1. intermetallic Y5PtAu2 (space group Pbam, No. 55): r2SCAN Im ε_inter at ħω = 0.5 eV 67, Im ε_inter at ħω = 0.75 eV 50, Im ε_inter at ħω = 1 eV 34, Im ε_inter at ħω = 1.25 eV 22, Im ε_inter at ħω = 1.5 eV 19, Im ε_inter at ħω = 2 eV 15
2. NiCuZnAl (space group P4mm): r2SCAN Im ε_inter at ħω = 3 eV 12, Im ε_inter at ħω = 5 eV 8.9
3. C54 titanium digermanide (space group Fddd, No. 70): r2SCAN Im ε_inter at ħω = 0.5 eV 34, Im ε_inter at ħω = 0.75 eV 44, Im ε_inter at ħω = 1 eV 29, Im ε_inter at ħω = 1.25 eV 28, Im ε_inter at ħω = 1.5 eV 27, Im ε_inter at ħω = 2 eV 21
4. Y3RuPt2InSn2 (space group Amm2): r2SCAN Im ε_inter at ħω = 0.5 eV 45, Im ε_inter at ħω = 0.75 eV 26, Im ε_inter at ħω = 1 eV 15, Im ε_inter at ħω = 1.25 eV 12, Im ε_inter at ħω = 1.5 eV 10, Im ε_inter at ħω = 2 eV 17
5. intermetallic CaY5Ru4 (space group P4/mmm, No. 123): r2SCAN Im ε_inter at ħω = 3 eV 8.9, Im ε_inter at ħω = 5 eV 7.3
6. CrMn6SnN2 (space group P4/mmm): r2SCAN Im ε_inter at ħω = 3 eV 12, Im ε_inter at ħω = 5 eV 8.7
7. barium palladium gold antimonide (BaPdAuSb2) (space group P2_1/m, No. 11): r2SCAN+rVV10 Im ε_inter at ħω = 3 eV 10, Im ε_inter at ħω = 5 eV 7.6
8. Ba4Pt2Bi5 (space group P2/m): r2SCAN+rVV10 Im ε_inter at ħω = 3 eV 9.8, Im ε_inter at ħω = 5 eV 6.3
9. intermetallic Ta2NiRh (space group I4/mmm, No. 139): r2SCAN Im ε_inter at ħω = 3 eV 15, Im ε_inter at ħω = 5 eV 12
10. TiPd5In4 (space group P4/mmm): r2SCAN Im ε_inter at ħω = 0.5 eV 56, Im ε_inter at ħω = 0.75 eV 51, Im ε_inter at ħω = 1 eV 53, Im ε_inter at ħω = 1.25 eV 33, Im ε_inter at ħω = 1.5 eV 15, Im ε_inter at ħω = 2 eV 13
11. intermetallic Zr3Rh2Zn (space group P4/mmm, No. 123): r2SCAN Im ε_inter at ħω = 3 eV 9.5, Im ε_inter at ħω = 5 eV 11
12. intermetallic CaAuGa (space group P-6m2, No. 187): r2SCAN Im ε_inter at ħω = 3 eV 4.2, Im ε_inter at ħω = 5 eV 7.0
13. titanium niobium carbide (Ti3Nb2C4) (space group C2/m, No. 12): r2SCAN Im ε_inter at ħω = 0.5 eV 46, Im ε_inter at ħω = 0.75 eV 31, Im ε_inter at ħω = 1 eV 29, Im ε_inter at ħω = 1.25 eV 24, Im ε_inter at ħω = 1.5 eV 23, Im ε_inter at ħω = 2 eV 22
14. intermetallic Cu2Au5In (space group I4/mmm, No. 139): r2SCAN Im ε_inter at ħω = 0.5 eV 117, Im ε_inter at ħω = 0.75 eV 48, Im ε_inter at ħω = 1 eV 18, Im ε_inter at ħω = 1.25 eV 10, Im ε_inter at ħω = 1.5 eV 7.7, Im ε_inter at ħω = 2 eV 5.9
15. potassium zirconium selenide (KZr2Se6) (space group Immm, No. 71): r2SCAN+rVV10 Im ε_inter at ħω = 0.5 eV 0.00, Im ε_inter at ħω = 0.75 eV 0.18, Im ε_inter at ħω = 1 eV 0.33, Im ε_inter at ħω = 1.25 eV 0.83, Im ε_inter at ħω = 1.5 eV 2.0, Im ε_inter at ħω = 2 eV 3.8
16. intermetallic Ag8Al3 (space group C2/m, No. 12): r2SCAN Im ε_inter at ħω = 0.5 eV 53, Im ε_inter at ħω = 0.75 eV 24, Im ε_inter at ħω = 1 eV 14, Im ε_inter at ħω = 1.25 eV 9.4, Im ε_inter at ħω = 1.5 eV 9.0, Im ε_inter at ħω = 2 eV 11
17. rubidium mercury bromide (Rb2HgBr) (space group Cmcm, No. 63): r2SCAN+rVV10 Im ε_inter at ħω = 0.5 eV 1.3, Im ε_inter at ħω = 0.75 eV 3.8, Im ε_inter at ħω = 1 eV 2.6, Im ε_inter at ħω = 1.25 eV 1.6, Im ε_inter at ħω = 1.5 eV 1.1, Im ε_inter at ħω = 2 eV 2.7
18. intermetallic Pd2ZnAl (space group Fm-3m, No. 225): r2SCAN Im ε_inter at ħω = 3 eV 4.7, Im ε_inter at ħω = 5 eV 7.3
19. Ba3Ag4Ge2 (space group C2/m): r2SCAN Im ε_inter at ħω = 0.5 eV 51, Im ε_inter at ħω = 0.75 eV 31, Im ε_inter at ħω = 1 eV 21, Im ε_inter at ħω = 1.25 eV 14, Im ε_inter at ħω = 1.5 eV 20, Im ε_inter at ħω = 2 eV 13
20. ScRh7 (space group Fm-3m): r2SCAN Im ε_inter at ħω = 3 eV 13, Im ε_inter at ħω = 5 eV 7.2
21. strontium palladium arsenide (SrPd2As) (space group Pnma, No. 62): r2SCAN Im ε_inter at ħω = 3 eV 12, Im ε_inter at ħω = 5 eV 5.7
22. La2NTe (space group P4/nmm, No. 129): r2SCAN+rVV10 Im ε_inter at ħω = 3 eV 3.1, Im ε_inter at ħω = 5 eV 12
23. ReGa4 (space group Im-3m): r2SCAN Im ε_inter at ħω = 3 eV 13, Im ε_inter at ħω = 5 eV 25
24. intermetallic NiIr2Zn (space group Cm, No. 8): r2SCAN Im ε_inter at ħω = 0.5 eV 124, Im ε_inter at ħω = 0.75 eV 87, Im ε_inter at ħω = 1 eV 57, Im ε_inter at ħω = 1.25 eV 40, Im ε_inter at ħω = 1.5 eV 38, Im ε_inter at ħω = 2 eV 32